{"compound": "tetragonal Ca₅As₃F", "space_group": "No. 140", "system": "conduction-band electrons", "method": "HSE06 + spin-orbit coupling", "thermoelectric power (TEP) at 900 K with doping of 1e+18 per cubic centimetre [uV/K]": -642, "thermoelectric power (TEP) at 900 K with doping of 1e+19 per cubic centimetre [uV/K]": -446, "thermoelectric power (TEP) at 900 K with doping of 1e+20 per cubic centimetre [uV/K]": -263, "thermoelectric power (TEP) at 900 K with doping of 1e+21 per cubic centimetre [uV/K]": -103}
{"compound": "hexagonal Ga₃Hf₅B", "space_group": "No. 193", "method": "r2SCAN", "L* value": 77, "CIELAB red-green coordinate a*": 3, "colour coordinate b*": 1, "CIELAB chroma": 3}
{"compound": "cubic HgNi", "space_group": "No. 221", "method": "r2SCAN", "unscreened plasma energy of the conduction electrons [eV]": 6.09, "first (lowest) plasmon energy [eV]": 10.13, "plasmonic quality factor −ε_1/ε_2 at 633 nm": 0.18, "fraction of incident sunlight absorbed by an opaque specimen [%]": 41, "luminous transmittance of a 10 nm thick film [%]": 44, "avg. Im ε_inter for λ from 800 to 2500 nm": 18}
{"compound": "tetragonal SrLi₄N₂", "space_group": "No. 141", "method": "r2SCAN", "α_e": 0.805, "polaron binding energy E_pol (electron) [meV]": 46, "electron effective mass including polaronic renormalisation [m₀]": 0.35, "average LO phonon energy [meV]": 57}
{"compound": "monoclinic V₂Bi₄O₁₁", "space_group": "No. 5", "method": "r2SCAN", "average Bader volume of Bi [Å3]": 18.2, "average Bader volume of V [Å3]": 7.1, "average Bader volume of O [Å3]": 13.4}
{"compound": "rhombohedral La₈Ge₃Te₄S", "space_group": "No. 166", "method": "r2SCAN+rVV10", "interband imaginary permittivity ε″ at 0.5 eV": 2.4, "interband imaginary permittivity ε″ at 0.75 eV": 1.3, "interband imaginary permittivity ε″ at 1 eV": 3.6, "interband imaginary permittivity ε″ at 1.25 eV": 8.4, "interband imaginary permittivity ε″ at 1.5 eV": 8.9, "interband imaginary permittivity ε″ at 2 eV": 7.0}
{"compound": "monoclinic Nb₂SnMg₂O₈", "space_group": "No. 15", "method": "r2SCAN", "energy above the hull (EAH) [meV/atom]": 93, "cohesive energy per atom [eV/atom]": 5.91, "density [g/cm^3]": 4.93, "formation energy with SOC [eV/atom]": -2.656}
{"compound": "rhombohedral TiCr₃GaSe₈", "space_group": "No. 160", "method": "r2SCAN", "Pugh's ratio B/G": 1.77, "longitudinal sound velocity [km/s]": 4.35, "v_t [km/s]": 2.47, "mean sound velocity v_m [km/s]": 2.75, "T_D [K]": 293, "minimum lattice thermal conductivity κ_min [W/m-K]": 0.66}